Simulation summary

formula; symmetry; functional; result
YWC2; Pnma; r²SCAN; "shear modulus 122 GPa; Young modulus 309 GPa"
RbI3; Pnma; r2SCAN+rVV10; "shear modulus 5.5 GPa; Young modulus 14.2 GPa; Poisson's ratio σ 0.30; ρ 4.52 g/cm^3; bulk modulus 11.7 GPa; universal anisotropy 0.63"
Hf2RhGa3; P63/mmc; r²SCAN; "shear modulus 61.8 GPa; Young modulus 162 GPa; Poisson's ratio σ 0.31; ρ 11 g/cm^3; bulk modulus 144 GPa; universal anisotropy 0.77"
Nb3Fe8Cu; R3m; r²SCAN; "shear modulus 88.9 GPa; Young modulus 224 GPa; Poisson's ratio σ 0.26; ρ 8.29 g/cm^3; bulk modulus 156 GPa; universal anisotropy 0.32"
Co2PtSi4; R-3m; r²SCAN; "shear modulus 74.3 GPa; Young modulus 198 GPa; Poisson's ratio σ 0.33; ρ 7.58 g/cm^3; bulk modulus 192 GPa; universal anisotropy 2.2"
NaAlO2; Pnma; r2SCAN+rVV10; "shear modulus 49 GPa; Young modulus 126 GPa"
half-Heusler LuPtSb; F-43m; r²SCAN; "shear modulus 56.4 GPa; Young modulus 145 GPa; Poisson's ratio σ 0.29; ρ 11.9 g/cm^3; bulk modulus 115 GPa; universal anisotropy 0.05"
Th4N5H; P2/m; r²SCAN; "shear modulus 52 GPa; Young modulus 136 GPa"
PdRuO4; P2_1/c; r²SCAN; "shear modulus 99.6 GPa; Young modulus 260 GPa; Poisson's ratio σ 0.30; ρ 7.09 g/cm^3; bulk modulus 213 GPa; universal anisotropy 2.2"
GaAl4N5; R3m; r2SCAN+rVV10; "shear modulus 128 GPa; Young modulus 318 GPa"
ordered Mg1.5Zn1.5Al4; Immm; r²SCAN; "shear modulus 22.9 GPa; Young modulus 61.8 GPa; Poisson's ratio σ 0.35; ρ 3.26 g/cm^3; bulk modulus 66.3 GPa; universal anisotropy 0.70"
C6H20CuNiO16; P-1; r2SCAN+U+rVV10; "shear modulus 12.8 GPa; Young modulus 33.5 GPa; Poisson's ratio σ 0.31; ρ 2.18 g/cm^3; bulk modulus 24.7 GPa; universal anisotropy 2.5"